Simulation summary

Compound, Symmetry, Theory, Result
BaTaSbO6, P-31c, r²SCAN, "electrons per atom (filled shells, Ba 5p) 5.9; band centre from the valence band top (filled shells, Ba 5p) -9.76 eV; electrons per atom (filled shells, Ta 5d) 2.3; band centre from the valence band top (filled shells, Ta 5d) -3.15 eV; electrons per atom (filled shells, Sb 5s) 0.7; band centre from the valence band top (filled shells, Sb 5s) -7.11 eV"
HfZrIn₂, "P4/mmm, #123", r²SCAN, "electrons per atom (filled shells, In 5p) 2.3; band centre from the Fermi level (filled shells, In 5p) -3.00 eV"
Rb2ZrTe3O12, R-3m, r²SCAN, "electrons per atom (filled shells, Te 5p) 1.2; band centre from the valence band top (filled shells, Te 5p) -5.58 eV; electrons per atom (filled shells, O 2p) 5.0; band centre from the valence band top (filled shells, O 2p) -2.20 eV"
MnFe₃P₂, "Pm, #6", r²SCAN, "electrons per atom (filled shells, Mn 3d) 5.7; band centre from the Fermi level (filled shells, Mn 3d) -3.02 eV; electrons per atom (filled shells, Fe 3d) 6.9; band centre from the Fermi level (filled shells, Fe 3d) -2.77 eV; electrons per atom (filled shells, P 3p) 3.8; band centre from the Fermi level (filled shells, P 3p) -5.85 eV"
C₁₂H₁₀N₂S₂Sn, "P-1, #2", r²SCAN+rVV10, "electrons per atom (filled shells, Sn 5p) 1.5; band centre from the valence band top (filled shells, Sn 5p) -3.51 eV; electrons per atom (filled shells, C 2p) 2.9; band centre from the valence band top (filled shells, C 2p) -4.33 eV; electrons per atom (filled shells, S 3p) 3.4; band centre from the valence band top (filled shells, S 3p) -3.35 eV"
Np₂O₅Cl₄, "P-1, #2", r²SCAN+rVV10, "electrons per atom (filled shells, Np 6d) 1.8; band centre from the valence band top (filled shells, Np 6d) -3.47 eV; electrons per atom (filled shells, Np 5f) 3.7; band centre from the valence band top (filled shells, Np 5f) -2.35 eV; electrons per atom (filled shells, O 2p) 4.2; band centre from the valence band top (filled shells, O 2p) -3.11 eV"
Ti₃FeIr₂Ga₂Al, "Amm2, #38", r²SCAN, "electrons per atom (filled shells, Ti 3d) 2.8; band centre from the Fermi level (filled shells, Ti 3d) -2.09 eV; electrons per atom (filled shells, Fe 3d) 6.8; band centre from the Fermi level (filled shells, Fe 3d) -2.18 eV; electrons per atom (filled shells, Ir 5d) 8.0; band centre from the Fermi level (filled shells, Ir 5d) -3.24 eV"
K₄MnAs₂S₈, "P2/c, #13", r²SCAN+rVV10, "electrons per atom (filled shells, K 3p) 6.0; band centre from the valence band top (filled shells, K 3p) -13.33 eV; electrons per atom (filled shells, Mn 3d) 5.3; band centre from the valence band top (filled shells, Mn 3d) -2.42 eV; electrons per atom (filled shells, As 4s) 1.4; band centre from the valence band top (filled shells, As 4s) -13.28 eV"
TlMnCl₃, "Pnma, #62", r²SCAN+U, "electrons per atom (filled shells, Tl 6s) 2.0; band centre from the valence band top (filled shells, Tl 6s) -2.78 eV; electrons per atom (filled shells, Tl 6p) 0.7; electrons per atom (filled shells, Mn 3d) 5.2; band centre from the valence band top (filled shells, Mn 3d) -2.47 eV; electrons per atom (filled shells, Cl 3p) 5.6"
La₂Rh₃Si, "R-3m, #166", r²SCAN, "electrons per atom (filled shells, La 5d) 2.2; band centre from the Fermi level (filled shells, La 5d) -2.98 eV; electrons per atom (filled shells, La 4f) 0.3; band centre from the Fermi level (filled shells, La 4f) -2.16 eV; electrons per atom (filled shells, Rh 4d) 8.3; band centre from the Fermi level (filled shells, Rh 4d) -2.70 eV"
La₂Au₃Si₃, "Pmmn, #59", r²SCAN, "electrons per atom (filled shells, La 5d) 2.2; band centre from the Fermi level (filled shells, La 5d) -2.62 eV; electrons per atom (filled shells, La 4f) 0.2; band centre from the Fermi level (filled shells, La 4f) -2.07 eV; electrons per atom (filled shells, Au 5d) 9.5; band centre from the Fermi level (filled shells, Au 5d) -5.39 eV"
Y₆BiSe₅, "C2/m, #12", r²SCAN+rVV10, "electrons per atom (filled shells, Y 4d) 2.2; electrons per atom (filled shells, Bi 6s) 1.5; band centre from the Fermi level (filled shells, Bi 6s) -11.69 eV; electrons per atom (filled shells, Bi 6p) 3.9; band centre from the Fermi level (filled shells, Bi 6p) -2.91 eV; electrons per atom (filled shells, Se 4p) 4.6"
PbMgO₃, "R3c, #161", r²SCAN, "electrons per atom (filled shells, Pb 6s) 1.0; band centre from the valence band top (filled shells, Pb 6s) -6.52 eV; electrons per atom (filled shells, Pb 6p) 0.9; band centre from the valence band top (filled shells, Pb 6p) -2.93 eV; electrons per atom (filled shells, O 2p) 5.1; band centre from the valence band top (filled shells, O 2p) -1.61 eV"
Ta₃Ni₅Sb₅, "C2, #5", r²SCAN, "electrons per atom (filled shells, Sb 5p) 3.6; band centre from the valence band top (filled shells, Sb 5p) -3.36 eV"
FeNi₆Sb, "P4/mmm, #123", r²SCAN, "electrons per atom (filled shells, Fe 3d) 6.5; band centre from the Fermi level (filled shells, Fe 3d) -3.90 eV; electrons per atom (filled shells, Ni 3d) 8.9; band centre from the Fermi level (filled shells, Ni 3d) -2.30 eV; electrons per atom (filled shells, Sb 5s) 1.6; band centre from the Fermi level (filled shells, Sb 5s) -11.08 eV"
Zr₃Co₈Ni, "R3m, #160", r²SCAN, "electrons per atom (filled shells, Zr 4d) 3.2; band centre from the Fermi level (filled shells, Zr 4d) -2.71 eV; electrons per atom (filled shells, Co 3d) 7.8; band centre from the Fermi level (filled shells, Co 3d) -2.66 eV; electrons per atom (filled shells, Ni 3d) 8.8; band centre from the Fermi level (filled shells, Ni 3d) -1.74 eV"
Cd2FeSbO6, R3, r²SCAN+U, "electrons per atom (filled shells, Cd 4d) 9.9; band centre from the valence band top (filled shells, Cd 4d) -6.54 eV; electrons per atom (filled shells, Fe 3d) 5.6; band centre from the valence band top (filled shells, Fe 3d) -5.52 eV; electrons per atom (filled shells, Sb 5s) 0.7; band centre from the valence band top (filled shells, Sb 5s) -7.94 eV"
antifluorite K₂ReBr₆, "Fm-3m, #225", r²SCAN+rVV10, "electrons per atom (filled shells, K 3p) 6.0; band centre from the valence band top (filled shells, K 3p) -13.07 eV; electrons per atom (filled shells, Re 5d) 5.2; band centre from the valence band top (filled shells, Re 5d) -2.91 eV; electrons per atom (filled shells, Br 4p) 5.4; band centre from the valence band top (filled shells, Br 4p) -2.38 eV"
Ca2Zn3Ge, Fmmm, r²SCAN, "electrons per atom (filled shells, Zn 3d) 10; band centre from the Fermi level (filled shells, Zn 3d) -7.35 eV; electrons per atom (filled shells, Ge 4s) 1.8; band centre from the Fermi level (filled shells, Ge 4s) -8.37 eV; electrons per atom (filled shells, Ge 4p) 4.2; band centre from the Fermi level (filled shells, Ge 4p) -2.20 eV"
Sc₂VInC, "P4/mmm, #123", r²SCAN, "electrons per atom (filled shells, In 5p) 2.8; band centre from the Fermi level (filled shells, In 5p) -2.01 eV; electrons per atom (filled shells, C 2p) 3.5; band centre from the Fermi level (filled shells, C 2p) -3.16 eV"
stannite Cu₂CdSnTe₄, -, r²SCAN+rVV10, "electrons per atom (filled shells, Cu 3d) 9.8; band centre from the valence band top (filled shells, Cu 3d) -2.35 eV; electrons per atom (filled shells, Cd 4d) 10; band centre from the valence band top (filled shells, Cd 4d) -9.09 eV; electrons per atom (filled shells, Sn 5s) 1.4; band centre from the valence band top (filled shells, Sn 5s) -8.38 eV"
Ti₁₀Sn₆Si, "P-31m, #162", r²SCAN, "electrons per atom (filled shells, Si 3p) 3.1; band centre from the Fermi level (filled shells, Si 3p) -2.84 eV"
Na3PaNp2Te6, C2/m, r²SCAN+rVV10, "electrons per atom (filled shells, Pa 6d) 2.4; electrons per atom (filled shells, Pa 5f) 1.9; band centre from the Fermi level (filled shells, Pa 5f) -0.87 eV; electrons per atom (filled shells, Np 6d) 2.0; electrons per atom (filled shells, Np 5f) 4.2; band centre from the Fermi level (filled shells, Np 5f) -1.56 eV"
C₆H₅BrN₂O, "P2₁/c, #14", r²SCAN+rVV10, "electrons per atom (filled shells, N 2p) 3.9; band centre from the valence band top (filled shells, N 2p) -4.43 eV; electrons per atom (filled shells, Br 4p) 5.1; band centre from the valence band top (filled shells, Br 4p) -1.99 eV"
CaCu₄Sn₂, "I4/mcm, #140", r²SCAN, "electrons per atom (filled shells, Cu 3d) 9.8; band centre from the Fermi level (filled shells, Cu 3d) -3.39 eV; electrons per atom (filled shells, Sn 5s) 1.5; band centre from the Fermi level (filled shells, Sn 5s) -8.06 eV; electrons per atom (filled shells, Sn 5p) 3.6; band centre from the Fermi level (filled shells, Sn 5p) -3.29 eV"
HfFeSi, Pnma, r²SCAN, "electrons per atom (filled shells, Hf 5d) 3.3; band centre from the Fermi level (filled shells, Hf 5d) -2.72 eV; electrons per atom (filled shells, Fe 3d) 6.8; band centre from the Fermi level (filled shells, Fe 3d) -2.63 eV; electrons per atom (filled shells, Si 3p) 3.2; band centre from the Fermi level (filled shells, Si 3p) -3.68 eV"
Ti₂Nb, "Pmmn, #59", r²SCAN, "electrons per atom (filled shells, Ti 3d) 2.9; band centre from the Fermi level (filled shells, Ti 3d) -1.33 eV; electrons per atom (filled shells, Nb 4d) 4.5; band centre from the Fermi level (filled shells, Nb 4d) -1.68 eV"
HgCd₄O₅, "C2/m, #12", r²SCAN, "electrons per atom (filled shells, Hg 5d) 9.9; band centre from the Fermi level (filled shells, Hg 5d) -5.34 eV; electrons per atom (filled shells, Cd 4d) 9.9; band centre from the Fermi level (filled shells, Cd 4d) -6.88 eV; electrons per atom (filled shells, O 2p) 5.3; band centre from the Fermi level (filled shells, O 2p) -2.28 eV"
RbK₂Gd(PO₄)₂, "P-3m1, #164", r²SCAN, "electrons per atom (filled shells, Gd 4f) 7.1; band centre from the valence band top (filled shells, Gd 4f) -2.44 eV; electrons per atom (filled shells, P 3p) 1.1; band centre from the valence band top (filled shells, P 3p) -4.74 eV; electrons per atom (filled shells, O 2p) 5.1; band centre from the valence band top (filled shells, O 2p) -2.46 eV"
C7H8AgN3O4, P-1, r²SCAN+rVV10, "electrons per atom (filled shells, Ag 4d) 9.8; band centre from the valence band top (filled shells, Ag 4d) -1.91 eV; electrons per atom (filled shells, C 2p) 2.8; band centre from the valence band top (filled shells, C 2p) -5.30 eV; electrons per atom (filled shells, O 2p) 4.5; band centre from the valence band top (filled shells, O 2p) -3.93 eV"
V3Te4, C2/m, r²SCAN, "electrons per atom (filled shells, V 3d) 3.8; band centre from the Fermi level (filled shells, V 3d) -1.60 eV; electrons per atom (filled shells, Te 5s) 1.8; band centre from the Fermi level (filled shells, Te 5s) -11.47 eV; electrons per atom (filled shells, Te 5p) 4.5; band centre from the Fermi level (filled shells, Te 5p) -3.14 eV"
Sc6CoGa5, Cmmm, r²SCAN, "electrons per atom (filled shells, Sc 3d) 1.9; band centre from the Fermi level (filled shells, Sc 3d) -1.93 eV; electrons per atom (filled shells, Co 3d) 7.7; band centre from the Fermi level (filled shells, Co 3d) -2.40 eV; electrons per atom (filled shells, Ga 4s) 1.2; band centre from the Fermi level (filled shells, Ga 4s) -6.73 eV"